Simulation summary

Within r2SCAN+rVV10, a neutral B vacancy defect in rhombohedral BS (boron chemical potential at its upper limit) is found to have a ΔEf without atomic relaxation of 3.22 eV.

Ba2 Li1 (I4/mcm) was studied in r²SCAN, where its average volume per atom equals 52.8 A^3/atom.

Within r²SCAN, Pd12 Ti1 Y3 (P4/mmm) is found to have a NN Pd–Pd separation of 2.72 Å, a nearest-neighbour Ti–Pd distance of 2.72 Å and a nearest-neighbour Y–Pd distance of 2.86 Å.

An O interstitial in Mg3 O4 Zn1 (Pmmm) (at the chemical potential limit most favorable to the defect) was studied in r2SCAN with HSE06 band edges, where its defect formation energy of the +2 charge state for EF at the valence band edge equals 4.33 eV, its defect formation energy of the +1 charge state for EF at the valence band edge equals 3.77 eV, its defect formation energy of the 0 charge state for EF at the valence band edge equals 3.57 eV, its defect formation energy of the -1 charge state for EF at the valence band edge equals 7.49 eV and its defect formation energy of the -2 charge state for EF at the valence band edge equals 11.44 eV.